| Formula | Symmetry | System | Theory | Remark | Highest zone-center phonon [cm-1] |
|---|---|---|---|---|---|
| AgCu2PS4 | I-42m | - | r²SCAN | without LO-TO splitting | 476 |
| In4BiSb3 | P-43m | +1.6% uniaxial strain along [001] | r²SCAN | without LO-TO splitting | 167 |
| SiPdGe | P-62m | - | MACE-MPA-0 (machine-learned potential) | without LO-TO splitting | 268 |
| AgZn2BO4 | I-42m | - | r2SCANh | without LO-TO splitting | 884 |